r²SCAN predicts that the interface between largely disordered Lu₃Ta and amorphous HfO₂, with 2 O/nm² at the interface (remark: a learned potential made the glass) has a vacuum work function of the separated metal slab of 3.306 eV and an unrelaxed interfacial separation energy per unit area of 4.559 J/m^2.
r²SCAN gives the interface between Ni₃Pt and amorphous HfSiO₄ (remark: a learned potential made the glass) a vacuum work function of the separated metal slab of 4.61 eV and an unrelaxed interfacial separation energy per unit area of 1.05 J/m^2.
r²SCAN gives largely disordered Hf3Pd on amorphous Al2O3 with 7 O/nm² between them (remark: a learned potential made the glass) a vacuum work function of the separated metal slab of 4.063 eV.
r²SCAN predicts that the interface between Nb₃Ti and amorphous HfO₂ (remark: a learned potential made the glass) has a vacuum work function of the separated metal slab of 3.839 eV and an unrelaxed interfacial separation energy per unit area of 3.412 J/m^2.